KCdF3 in Pnma by r2SCAN+rVV10 → net magnetic moment 0.00 μB/formula unit
triclinic CrNbOF5 in #1 by r2SCAN+rVV10 → net magnetic moment 4.0 μB/formula unit
monoclinic Li2CrOF5 in #8 by vdW-DF2 (remark: another spin order may be lower) → net magnetic moment 1.00 μB/formula unit
rhombohedral ZnTiF6 in #148 by r2SCAN meta-GGA → net magnetic moment 0.00 μB/formula unit
monoclinic Mg2FeGeO6 in #9 by r2SCAN meta-GGA → net magnetic moment 0.00 μB/formula unit
monoclinic C6H6CuN8O4 in #14 by r2SCAN+rVV10 → net magnetic moment 1.0 μB/formula unit
tetragonal ErSb2O4Cl in #123 by r2SCAN meta-GGA (remark: another spin order may be lower) → net magnetic moment 3.00 μB/formula unit
triclinic Tl9GaTi3O12 in #1 by r2SCAN meta-GGA → net magnetic moment 0.00 μB/formula unit
Tl2TiBr6 in I4/m by r2SCAN+rVV10 → net magnetic moment 0.00 μB/formula unit
Sc6FeCu5 in Immm by r2SCAN meta-GGA → net magnetic moment 0.00 μB/formula unit
monoclinic Li2Al2VO5 in #12 by r2SCAN+U → net magnetic moment 0.00 μB/formula unit
monoclinic Sc2Zr3N6 in #12 by r2SCAN meta-GGA → net magnetic moment 0.00 μB/formula unit
cubic Li4NiF7 in #216 by GGA-PBEsol (remark: another spin order may be lower) → net magnetic moment 1.01 μB/formula unit
rhombohedral CaFeSn(PO4)3 in #161 by r2SCAN+U → net magnetic moment 0.00 μB/formula unit
rhombohedral Fe6CuSn4 in #166 by DFT-LDA (remark: another spin order may be lower) → net magnetic moment 12.05 μB/formula unit
cubic GdIr2Sn in #225 by GGA-PBE → net magnetic moment 6.30 μB/formula unit